First-principles data

With PET-OMAD-S (machine-learned potential), we obtain for NNiSiY (space group P4/nmm, no. 129) a conventional cell volume of 106.5 Å³ and a number of atoms in the cell of 8. With r2SCAN+rVV10, we obtain for C$_{30}$H$_{32}$N$_{2}$ (space group P$\bar{1}$, no. 2) a unit-cell volume (64 atoms) of 567.7 Å³ and a volume per atom of 8.870 Å³.